{"compound": "(0 0 1)-oriented Ag2Al2TeSe3 surface", "space_group": "C2", "method": "r²SCAN+rVV10", "remark": "from the mean of two faces 0.3 eV apart", "surface semilocal electron affinity [eV]": 4.08, "surface semilocal ionisation energy [eV]": 5.76}
{"compound": "CaY2O4", "space_group": "Fd-3m", "system": "(100) surface", "method": "r²SCAN+rVV10", "surface semilocal electron affinity [eV]": 0.54, "surface semilocal ionisation energy [eV]": 5.32}
{"compound": "(10-14)-oriented calcite-type indium(III) borate surface", "space_group": "R-3c", "method": "r²SCAN+rVV10", "surface semilocal electron affinity [eV]": 4.04, "surface semilocal ionisation energy [eV]": 7.66}
{"compound": "LiGaSe2 (lithium selenogallate)", "space_group": "Pna21", "system": "(0 1 0) facet", "method": "r²SCAN+rVV10", "surface semilocal electron affinity [eV]": 3.51, "surface semilocal ionisation energy [eV]": 6.26}
{"compound": "(10-11)-oriented Cr2UO6 surface", "space_group": "P-31m", "method": "r²SCAN+rVV10", "remark": "about 0.8 eV more on a face of like energy", "surface semilocal electron affinity [eV]": 4.92, "surface semilocal ionisation energy [eV]": 5.81}
{"compound": "(1 0 0)-oriented Li6CdCl8 surface", "space_group": "Fm-3m", "method": "r²SCAN+rVV10", "surface semilocal electron affinity [eV]": 2.28, "surface semilocal ionisation energy [eV]": 7.16}
{"compound": "Zn2SeS", "space_group": "P-4m2", "system": "(100) surface", "method": "r2SCAN", "surface semilocal electron affinity [eV]": 3.99, "surface semilocal ionisation energy [eV]": 6.07}